Calculated properties

NaCuSe in P4/nmm; WC; unit cell volume: 111.3 Å³; number of formula units Z: 2
Ag2CdSiPo4 in I-4; r2SCAN+rVV10; volume of the conventional unit cell: 547.2 Å³; number of formula units Z: 2
AgTeO in P1; r2SCAN; volume of the unit cell: 122.4 Å³; number of atoms in the cell: 6
PaAs2 in P4/nmm; r2SCAN; unit cell volume (Z = 2): 131.1 Å³
Cs7Cu6F19 in P21/c; r2SCAN+U; unit-cell volume: 1129 Å³; number of formula units Z: 2
SrBe2PAs in I4mm; TM; unit-cell volume (Z = 2): 172.2 Å³; volume per atom: 17.22 Å³
K2VBr2Cl4 in I4/m; r2SCAN+U; volume of the conventional unit cell (18 atoms): 500.8 Å³
BaHgGe2Se6 in P1; r2SCAN+rVV10; unit cell volume: 276.0 Å³; number of atoms in the cell: 10; volume per atom: 27.60 Å³
Ga6P2As3Sb in Pmm2; PBEsol; unit cell volume (12 atoms): 271.6 Å³
Ba3Hf2O7 in I4/mmm; B3LYP; cell volume (Z = 2): 390.2 Å³
Ba3NAs in Pm-3m; PET-OMAD-S+D3(BJ) (machine-learned potential); unit-cell volume (Z = 1): 147.2 Å³
PtPd6Au in Fm-3m; GAM; unit cell volume: 521.6 Å³; number of atoms in the cell: 32
Rb2NiPbO4 in P2/m; HSE06; unit-cell volume (Z = 1): 119.9 Å³
RbAuSe in Cmcm; MS2; conventional cell volume (Z = 4): 394.3 Å³
W35C37 in Cm; LDA; unit cell volume (144 atoms): 1457 Å³
Na4BrF3 in Pm-3m; PBEsol; unit cell volume: 135.5 Å³; number of formula units Z: 1; volume per atom: 16.94 Å³
SrCaTi2O6 in Fm-3m; PBE; unit cell volume: 480.4 Å³; number of atoms in the cell: 40
MgHgZn3Se5 in Imm2; PBEsol; unit cell volume: 487.4 Å³; number of formula units Z: 2
Ti2Nb4Cd4Al2C3 in R-3m; r2SCAN+rVV10; volume of the conventional unit cell (hexagonal axes, Z = 3): 705.6 Å³
TiRh8 in I4/mmm; PET-OMat-S (machine-learned potential); unit cell volume (Z = 2): 255.1 Å³
MgPt4PdSb in P4/mmm; PET-OMat-S (machine-learned potential); unit cell volume: 121.3 Å³; number of atoms in the cell: 7
ordered Co2Ge0.5Si0.5 in P-6m2; r2SCAN; cell volume (6 atoms): 64.57 Å³; volume per atom: 10.76 Å³
V3Mo2Rh in P4/mmm; r2SCAN; volume of the unit cell (6 atoms): 84.51 Å³
La2NbO4 in Cm; r2SCAN; volume of the unit cell: 2399 Å³; number of formula units Z: 22; volume per atom: 15.58 Å³